| Crystal | Symmetry | Functional | Result |
|---|---|---|---|
| V5Sb4 | I4/m | r2SCAN | S11 + S12 at 0 K 7.75 1/TPa; 0 K compliance matrix element S13 -2.40 1/TPa; 0 K compliance matrix element S33 10.5 1/TPa |
| BaGa2B2O7 | Cmcm | r2SCAN | 0 K compliance matrix element S11 10.3 1/TPa; 0 K compliance matrix element S22 7.17 1/TPa; 0 K compliance matrix element S33 9.26 1/TPa; 0 K compliance matrix element S12 -4.03 1/TPa; 0 K compliance matrix element S13 -2.03 1/TPa; 0 K compliance matrix element S23 -1.31 1/TPa |
| Zr3GeO8 | I-42m | r2SCAN | S11 + S12 at 0 K 2.01 1/TPa; 0 K compliance matrix element S13 -0.70 1/TPa; 0 K compliance matrix element S33 3.52 1/TPa |